DFT results

formula; symmetry; method; result
strontium copper ruthenium oxide Sr₃Cu₂RuO₉; P3̄m1, trigonal; r2SCAN meta-GGA; "shear modulus 74.9 GPa; Young's modulus 194 GPa; Poisson ratio 0.29; density 6.02 g/cm³; hydrostatic bulk modulus 155 GPa; universal anisotropy index 0.19"
AgC₁₂N₂H₈Cl; C2, monoclinic; r2SCAN+rVV10; "shear modulus 6.4 GPa; Young's modulus 17.1 GPa; Poisson ratio 0.34; density 2.15 g/cm³; hydrostatic bulk modulus 16.3 GPa; universal anisotropy index 2.3"
LaZrIr intermetallic; P4/nmm, tetragonal; r2SCAN meta-GGA; "shear modulus 20.2 GPa; Young's modulus 56.7 GPa; Poisson ratio 0.40; density 9.40 g/cm³; hydrostatic bulk modulus 98.4 GPa; universal anisotropy index 2.1"
iron tantalum molybdenum oxide Fe₃Ta₂Mo₂O₁₂; P1, triclinic; r2SCAN+U; "shear modulus 55 GPa; Young's modulus 147 GPa"
Ca4BiPO; I4mm; r2SCAN meta-GGA; "shear modulus 38.3 GPa; Young's modulus 92.5 GPa; Poisson ratio 0.21; density 4.05 g/cm³; hydrostatic bulk modulus 52.6 GPa; universal anisotropy index 0.05"
InAgCaSrAs₂H₂; Pmna, orthorhombic; r2SCAN meta-GGA; "shear modulus 27 GPa; Young's modulus 68 GPa"
manganese antimonide Mn₅Sb; Cmmm, orthorhombic; r2SCAN meta-GGA; "shear modulus 51.1 GPa; Young's modulus 122 GPa; Poisson ratio 0.20; density 6.97 g/cm³; hydrostatic bulk modulus 66.2 GPa; universal anisotropy index 0.53"
Y2Ir2Zn; C2/c; r2SCAN meta-GGA; "shear modulus 40.8 GPa; Young's modulus 109 GPa; Poisson ratio 0.34; density 10.3 g/cm³; hydrostatic bulk modulus 115 GPa; universal anisotropy index 0.71"
Al₂CuSiBS₇; P3₁, trigonal; r2SCAN meta-GGA; "shear modulus 28 GPa; Young's modulus 70 GPa"
Fe₄Co₅ intermetallic; I4/mmm, tetragonal; r2SCAN meta-GGA; "shear modulus 111 GPa; Young's modulus 281 GPa; Poisson ratio 0.26; density 8.41 g/cm³; hydrostatic bulk modulus 196 GPa; universal anisotropy index 0.54"
ordered MgTe₀.₂Se₀.₈; Immm, orthorhombic; r2SCAN meta-GGA; "shear modulus 43 GPa; Young's modulus 104 GPa"
C₁₀H₅IO₃; P1̄, triclinic; r2SCAN+rVV10; "shear modulus 6.0 GPa; Young's modulus 15.9 GPa; Poisson ratio 0.33; density 2.33 g/cm³; hydrostatic bulk modulus 13.9 GPa; universal anisotropy index 3.9"